Simulation summary

Task: estimate the r2SCAN meta-GGA result for Cu1 Ir1 Ti1 Zn1 (space group #119).
Answer: energy above hull 71 meV/atom, cohesive energy 4.76 eV/atom, states at Fermi level 0.43 per eV per atom, unenhanced Sommerfeld coefficient 4.04 mJ/(mol K²), density 11.21 g/cm³ and formation energy with spin-orbit coupling -0.457 eV/atom

Q: What does PBEsol+DMFT give for Lu1 Ni5 (space group #191) (+2% uniaxial strain along [0001])?
A: The electronic heat capacity coefficient γ is 40.878 mJ/(mol K²).

Task: estimate the PBEsol+DMFT result for Ni1 Pd2 Te4 (space group #12).
Answer: electronic heat capacity coefficient γ 9.226 mJ/(mol K²)

Q: What does PBEsol+DMFT give for Hf2Zr3TiN6 (space group P-62m)?
A: The electronic heat capacity coefficient γ is 8.23 mJ/(mol K²).